Calculated properties

compound & symmetry & functional & remark & result \\
\hline
NiTa & P4/nmm & OFR2 & - & volume of the unit cell 56.45 Å³; number of atoms in the cell 4; volume per atom 14.11 Å³ \\
Sr2UO2N2 & I4/mmm & r2SCAN meta-GGA & - & volume of the unit cell (Z = 2) 232.1 Å³ \\
post-perovskite CaPtO₃ & - & rVV10 & - & volume of the unit cell 237.8 Å³; number of formula units Z 4; volume per atom 11.89 Å³ \\
wurtzite aluminum antimonide & - & WC & - & volume of the unit cell (4 atoms) 118.1 Å³; volume per atom 29.52 Å³ \\
rock-salt lanthanum antimonide & - & vdW-DF-cx & - & volume of the unit cell 272.0 Å³; number of atoms in the cell 8; volume per atom 34.00 Å³ \\
Sr2CoPdN & P4/mmm & SevenNet-0 (machine-learned potential) & - & volume of the unit cell (Z = 1) 104.9 Å³ \\
tetragonal Ru₂AuGa₄ & No. 139 & r2SCAN meta-GGA & - & volume of the unit cell 220.2 Å³; number of atoms in the cell 14 \\
ThBC & I41/amd & r2SCAN meta-GGA & - & volume of the unit cell (Z = 8) 353.8 Å³; volume per atom 14.74 Å³ \\
rhombohedral BaAuCu₂ & No. 166 & HSE06 hybrid DFT & - & volume of the unit cell (hexagonal axes) 285.8 Å³; number of formula units Z 3 \\
triclinic Cu₂Mg₇O₉ & No. 2 & r2SCAN meta-GGA & - & volume of the unit cell (18 atoms) 168.8 Å³; volume per atom 9.380 Å³ \\
monoclinic Hf₂Zr₂S₇Se & No. 8 & PET-MAD-S 1.6 (machine-learned potential) & - & volume of the unit cell 572.9 Å³; number of formula units Z 2 \\
tetragonal Nb₄Ru₅Zn & No. 123 & r2SCAN+D3(BJ)-ATM & - & volume of the unit cell 152.1 Å³; number of atoms in the cell 10; volume per atom 15.21 Å³ \\
BaLa2O2 & I4/mmm & BLYP & doubtful: it relaxed to a cell whose proportions differ from the given one's by over 8% & volume of the unit cell (10 atoms) 344.7 Å³ \\
tetragonal NiAl₄ & No. 139 & EAM (force field) & - & volume of the unit cell 156.2 Å³; number of formula units Z 2 \\
orthorhombic BeZnCd₂SeTe₃ & No. 38 & MS-B86bl & - & volume of the unit cell 461.5 Å³; number of formula units Z 2; volume per atom 28.84 Å³ \\
orthorhombic TiNbO₄ & No. 65 & GGA-PBEsol & - & volume of the unit cell (Z = 2) 132.3 Å³ \\